Calculated properties

Task: estimate the HSE result for Na4 Se4 Si1 [Pnma].
Answer: calculated energy band gap 3.24 eV